[HSE06+SOC] monoclinic NaBN2H6 [P2_1/c], electrons as charge carriers: Seebeck coefficient at 900 K (doping 1e+18 per cm³) = -728 μV/K, Seebeck coefficient at 900 K (doping 1e+19 per cm³) = -530 μV/K, Seebeck coefficient at 900 K (doping 1e+20 per cm³) = -333 μV/K, Seebeck coefficient at 900 K (doping 1e+21 per cm³) = -144 μV/K
[r2SCAN+rVV10] tetragonal Cr2Fe5Ni [I4/mmm] (remark: doubtful): density of states within about 0.2 eV of the Fermi level = 0.537 states/eV per atom, spin polarisation near the Fermi level = -86.37 %, largest spin moment on one atom = 3.067 μB
[HSE] monoclinic Sc6InGaN8 [C2]: calculated band gap = 1.95 eV
[r2SCAN+rVV10] rhombohedral RbLaS2 [R-3m]: field gradient Vzz (Rb) = -4.56 ×10²¹ V/m², field gradient's asymmetry (Rb) = 0.00, quadrupole coupling size (Rb) = 14.7 MHz, highest NQR line (Rb) = 7.36 MHz, field gradient Vzz (La) = 6.26 ×10²¹ V/m², field gradient's asymmetry (La) = 0.00
[r²SCAN] perovskite SrBiO3: gap slope with pressure = 4.0 meV/GPa, calculated gap slope with log volume = -0.49 eV, calculated least direct gap slope with log volume = -0.91 eV, hydrostatic bulk modulus = 122 GPa
[r²SCAN] monoclinic Eu3Y(PO4)4 [Cm]: bulk over shear modulus = 2.75, longitudinal sound speed = 6.19 km/s, transverse sound speed = 3.06 km/s, mean sound speed = 3.44 km/s, Debye temperature = 441 K, minimum lattice thermal conductivity = 1.3 W/(m K)
[r²SCAN] B2 RhGa(100) surface [Pm-3m], half a plane of Ga termination above Rh: surface energy = 1.52 J/m²
[r2SCAN and r2SCAN+rVV10] W2MoSe2S4 [P-6m2]: largest Pockels coefficient = 0.42 pm/V, largest n3r = 21.6 pm/V, largest n3r over the permittivity along the field = 1.60 pm/V
[r2SCAN+rVV10] monoclinic Cs2AcPaS4 [P2/m]: magnetic moment = 0.00 μB per atom
[vdW-DF-cx] monoclinic Na2Li4AcScP4 [C2/m] (remark: doubtful): electron effective mass = 0.50 electron masses
[r²SCAN] cubic Zr2Ir6B [Fm-3m]: density = 17.01 g/cm³, energy above competing phases = -131 meV/atom, cohesive energy = 7.59 eV/atom, states at Fermi level = 0.36 per eV per atom
[r²SCAN] rhombohedral RhIr2Pd [R-3m]: mean interband ε2 from 800 to 2500 nm = 96